With DFT (r2SCAN), we obtain for TlAg2RuF8 (space group P2/m) a magnetic moment of 0.00 μB per atom.
With LDA+SOC, we obtain for VSe (space group P63/mmc) (+1.2% biaxial strain parallel to (10-10)) (remark: not the ground state) a magnetic moment of 1.18 μB per atom.